Calculated properties

intermetallic Pd13Tl9 (P-3m1)
functional: r2SCAN meta-GGA
unscreened plasma energy of free electrons: 3.29 eV
lowest plasmon: 10.62 eV
plasmonic quality −ε1/ε2 at 633 nm: 0.48
sunlight absorbed by an opaque piece: 35 %
daylight through a 10 nm film: 30 %
width of hyperbolic range: 0.00 eV

C (P6/mmm)
functional: r2SCAN+rVV10
unscreened plasma energy of free electrons: 1.93 eV
least unscreened plasma energy over polarisations: 0.61 eV
lowest plasmon: 7.03 eV
sunlight absorbed by an opaque piece: 75 %
daylight through a 10 nm film: 59 %
width of hyperbolic range: 0.00 eV

intermetallic Sr2NiZn6 (P-3m1)
functional: r2SCAN meta-GGA
unscreened plasma energy of free electrons: 4.52 eV
least unscreened plasma energy over polarisations: 4.31 eV
lowest plasmon: 11.13 eV
plasmonic quality −ε1/ε2 at 633 nm: 0.85
sunlight absorbed by an opaque piece: 28 %
daylight through a 10 nm film: 26 %

intermetallic Ag15ZnIn4 (P4/mmm)
functional: r2SCAN meta-GGA
unscreened plasma energy of free electrons: 7.81 eV
least unscreened plasma energy over polarisations: 7.34 eV
plasmonic quality −ε1/ε2 at 633 nm: 2.6
sunlight absorbed by an opaque piece: 15 %
daylight through a 10 nm film: 37 %
width of hyperbolic range: 0.00 eV

titanium niobium carbide (Ti2NbC) (C2/m)
functional: r2SCAN meta-GGA
unscreened plasma energy of free electrons: 4.25 eV
least unscreened plasma energy over polarisations: 2.84 eV
lowest plasmon: 13.75 eV
sunlight absorbed by an opaque piece: 42 %
daylight through a 10 nm film: 23 %
width of hyperbolic range: 0.00 eV

NbCo9Al2 (P4/mmm)
functional: r2SCAN meta-GGA
unscreened plasma energy of free electrons: 3.91 eV
least unscreened plasma energy over polarisations: 2.36 eV
lowest plasmon: 16.72 eV
sunlight absorbed by an opaque piece: 40 %
daylight through a 10 nm film: 20 %
width of hyperbolic range: 0.00 eV

Er5Au2Bi (I4/mcm)
functional: r2SCAN meta-GGA
unscreened plasma energy of free electrons: 2.22 eV
least unscreened plasma energy over polarisations: 2.00 eV
lowest plasmon: 13.58 eV
plasmonic quality −ε1/ε2 at 633 nm: 0.19
sunlight absorbed by an opaque piece: 47 %
daylight through a 10 nm film: 38 %

nickel palladium telluride (NiPd3Te2) (Ibam)
functional: r2SCAN meta-GGA
unscreened plasma energy of free electrons: 4.46 eV
least unscreened plasma energy over polarisations: 3.44 eV
lowest plasmon: 14.26 eV
plasmonic quality −ε1/ε2 at 633 nm: 0.38
sunlight absorbed by an opaque piece: 41 %
daylight through a 10 nm film: 41 %

intermetallic RhPd3Cu12 (P4/mmm)
functional: r2SCAN meta-GGA
unscreened plasma energy of free electrons: 5.85 eV
least unscreened plasma energy over polarisations: 5.68 eV
plasmonic quality −ε1/ε2 at 633 nm: 0.53
sunlight absorbed by an opaque piece: 33 %
daylight through a 10 nm film: 27 %
width of hyperbolic range: 0.00 eV

gold antimonide (AuSb) (Cm)
functional: r2SCAN meta-GGA
unscreened plasma energy of free electrons: 6.52 eV
least unscreened plasma energy over polarisations: 5.51 eV
lowest plasmon: 10.39 eV
plasmonic quality −ε1/ε2 at 633 nm: 1.3
sunlight absorbed by an opaque piece: 17 %
daylight through a 10 nm film: 13 %

intermetallic LaPd5Sn (P4/mmm)
functional: r2SCAN meta-GGA
unscreened plasma energy of free electrons: 3.91 eV
least unscreened plasma energy over polarisations: 3.57 eV
lowest plasmon: 9.00 eV
sunlight absorbed by an opaque piece: 47 %
daylight through a 10 nm film: 21 %
width of hyperbolic range: 0.00 eV

YPS (P4/nmm)
functional: r2SCAN meta-GGA
unscreened plasma energy of free electrons: 5.01 eV
least unscreened plasma energy over polarisations: 0.38 eV
lowest plasmon: 18.66 eV
plasmonic quality −ε1/ε2 at 633 nm: 0.36
sunlight absorbed by an opaque piece: 49 %

intermetallic ThGaAl (P-6m2)
functional: r2SCAN meta-GGA
unscreened plasma energy of free electrons: 2.10 eV
least unscreened plasma energy over polarisations: 1.97 eV
lowest plasmon: 14.26 eV
plasmonic quality −ε1/ε2 at 633 nm: 0.16
sunlight absorbed by an opaque piece: 42 %
daylight through a 10 nm film: 22 %

intermetallic SrPdGa4 (Pmma)
functional: r2SCAN meta-GGA
unscreened plasma energy of free electrons: 4.59 eV
least unscreened plasma energy over polarisations: 4.24 eV
lowest plasmon: 13.44 eV
plasmonic quality −ε1/ε2 at 633 nm: 0.24
sunlight absorbed by an opaque piece: 36 %
daylight through a 10 nm film: 16 %

intermetallic HoOs2 (P63/mmc)
functional: r2SCAN meta-GGA
unscreened plasma energy of free electrons: 4.05 eV
least unscreened plasma energy over polarisations: 3.75 eV
lowest plasmon: 8.81 eV
plasmonic quality −ε1/ε2 at 633 nm: 0.05
sunlight absorbed by an opaque piece: 37 %
daylight through a 10 nm film: 15 %

intermetallic BaAuBi2 (Cmcm)
functional: r2SCAN+rVV10
unscreened plasma energy of free electrons: 4.44 eV
least unscreened plasma energy over polarisations: 1.81 eV
lowest plasmon: 10.34 eV
sunlight absorbed by an opaque piece: 47 %
daylight through a 10 nm film: 35 %
width of hyperbolic range: 0.18 eV

scandium rhodium copper silicide (Sc2Rh5CuSi2) (P4/mbm)
functional: r2SCAN meta-GGA
unscreened plasma energy of free electrons: 3.10 eV
least unscreened plasma energy over polarisations: 2.40 eV
lowest plasmon: 19.07 eV
plasmonic quality −ε1/ε2 at 633 nm: 0.15
sunlight absorbed by an opaque piece: 43 %
daylight through a 10 nm film: 23 %

intermetallic Y5IrAu2 (Pbam)
functional: r2SCAN meta-GGA
unscreened plasma energy of free electrons: 2.19 eV
least unscreened plasma energy over polarisations: 1.83 eV
lowest plasmon: 12.38 eV
plasmonic quality −ε1/ε2 at 633 nm: 0.16
sunlight absorbed by an opaque piece: 46 %
daylight through a 10 nm film: 34 %

Ta3AsS3 (P63/m)
functional: r2SCAN meta-GGA
unscreened plasma energy of free electrons: 2.24 eV
least unscreened plasma energy over polarisations: 1.36 eV
lowest plasmon: 21.14 eV
sunlight absorbed by an opaque piece: 59 %
daylight through a 10 nm film: 34 %
width of hyperbolic range: 0.00 eV

WNi6Al (P4/mmm)
functional: r2SCAN meta-GGA
unscreened plasma energy of free electrons: 2.69 eV
least unscreened plasma energy over polarisations: 2.13 eV
lowest plasmon: 18.29 eV
plasmonic quality −ε1/ε2 at 633 nm: 0.24
sunlight absorbed by an opaque piece: 36 %
daylight through a 10 nm film: 14 %

MgIr2 (P63/mmc)
functional: r2SCAN meta-GGA
unscreened plasma energy of free electrons: 4.57 eV
least unscreened plasma energy over polarisations: 4.13 eV
lowest plasmon: 16.74 eV
plasmonic quality −ε1/ε2 at 633 nm: 0.01
sunlight absorbed by an opaque piece: 37 %
daylight through a 10 nm film: 13 %

intermetallic SrCa2Al6 (P6/mmm)
functional: r2SCAN meta-GGA
unscreened plasma energy of free electrons: 5.24 eV
least unscreened plasma energy over polarisations: 4.25 eV
lowest plasmon: 12.69 eV
plasmonic quality −ε1/ε2 at 633 nm: 0.23
sunlight absorbed by an opaque piece: 40 %
daylight through a 10 nm film: 26 %

BaAl (P63/mmc)
functional: r2SCAN+rVV10
unscreened plasma energy of free electrons: 1.56 eV
least unscreened plasma energy over polarisations: 1.47 eV
lowest plasmon: 9.13 eV
plasmonic quality −ε1/ε2 at 633 nm: 0.17
sunlight absorbed by an opaque piece: 53 %
daylight through a 10 nm film: 42 %

scandium palladium telluride (Sc2Pd9Te) (P4/mmm)
functional: r2SCAN meta-GGA
unscreened plasma energy of free electrons: 3.08 eV
least unscreened plasma energy over polarisations: 2.03 eV
sunlight absorbed by an opaque piece: 44 %
daylight through a 10 nm film: 16 %
width of hyperbolic range: 0.00 eV
mean interband ε2 from 800 to 2500 nm: 33

Ag5Sb (P-62m)
functional: r2SCAN meta-GGA
unscreened plasma energy of free electrons: 5.88 eV
least unscreened plasma energy over polarisations: 5.49 eV
plasmonic quality −ε1/ε2 at 633 nm: 0.25
sunlight absorbed by an opaque piece: 34 %
daylight through a 10 nm film: 18 %
width of hyperbolic range: 0.00 eV

intermetallic Sc6PtCu5 (Cmmm)
functional: r2SCAN meta-GGA
unscreened plasma energy of free electrons: 4.25 eV
least unscreened plasma energy over polarisations: 3.92 eV
lowest plasmon: 12.99 eV
plasmonic quality −ε1/ε2 at 633 nm: 0.55
sunlight absorbed by an opaque piece: 40 %
daylight through a 10 nm film: 54 %

La4Y3ScSe8 (R-3m)
functional: r2SCAN+rVV10
unscreened plasma energy of free electrons: 5.02 eV
least unscreened plasma energy over polarisations: 4.93 eV
lowest plasmon: 11.62 eV
plasmonic quality −ε1/ε2 at 633 nm: 0.90
sunlight absorbed by an opaque piece: 39 %
daylight through a 10 nm film: 72 %

zirconium copper phosphide (ZrCuP) (I4/mmm)
functional: r2SCAN meta-GGA
unscreened plasma energy of free electrons: 4.46 eV
least unscreened plasma energy over polarisations: 3.43 eV
lowest plasmon: 18.61 eV
sunlight absorbed by an opaque piece: 48 %
daylight through a 10 nm film: 26 %
width of hyperbolic range: 0.00 eV

yttrium zinc nitride (Y4ZnN3) (P63/mmc)
functional: r2SCAN meta-GGA
unscreened plasma energy of free electrons: 2.91 eV
least unscreened plasma energy over polarisations: 1.17 eV
lowest plasmon: 12.89 eV
sunlight absorbed by an opaque piece: 55 %
daylight through a 10 nm film: 63 %
width of hyperbolic range: 0.21 eV

uranium vanadium carbide (UVC2) (Pnma)
functional: r2SCAN meta-GGA
unscreened plasma energy of free electrons: 2.01 eV
least unscreened plasma energy over polarisations: 1.90 eV
sunlight absorbed by an opaque piece: 47 %
daylight through a 10 nm film: 25 %
mean interband ε2 from 800 to 2500 nm: 37

La4Sb2PS (P2/m)
functional: r2SCAN+rVV10
unscreened plasma energy of free electrons: 3.11 eV
least unscreened plasma energy over polarisations: 3.05 eV
lowest plasmon: 0.88 eV
width of clear window above plasmon: 0.12 eV
sunlight absorbed by an opaque piece: 65 %
daylight through a 10 nm film: 47 %

strontium platinum nitride (Sr4PtN) (C2/c)
functional: r2SCAN meta-GGA
unscreened plasma energy of free electrons: 2.18 eV
least unscreened plasma energy over polarisations: 1.25 eV
lowest plasmon: 8.78 eV
sunlight absorbed by an opaque piece: 59 %
daylight through a 10 nm film: 57 %
width of hyperbolic range: 0.00 eV